First-principles data

With r²SCAN+rVV10, we obtain for P6_3/mmc molybdenum disulfide (0001) with a F-43m cadmium selenide (110) overlayer, fit 2 a work of separation per unit area of 0.226 J/m2, a smallest cross-interface atomic separation of 3.23 Å and a dipole potential step across the interface of 0.00777 eV.
Calculations on Cmcm Fe3Al2Si4(010) on P21/m Ta2Se3(10-1) with r²SCAN+rVV10 yield a work of separation per unit area of 1.27 J/m2, a smallest cross-interface atomic separation of 2.42 Å and a ΔΦ (Fe3Al2Si4 relative to Ta2Se3) of -0.85 eV.
Calculations on P6_3/mmc manganese telluride (11-20) with a P3_221 CaIr2P2(10-10) overlayer with r²SCAN+rVV10 yield a work of separation per unit area of 1.35 J/m2, a smallest cross-interface atomic separation of 2.43 Å and a dipole potential step across the interface of -1.46 eV.
Calculations on I4/mcm Hf2Si(101) on Pna21 MgGeN2(100) with r²SCAN+rVV10 (remark: this method failed a lab check: work of separation) yield a work of separation per unit area of 2.60 J/m2.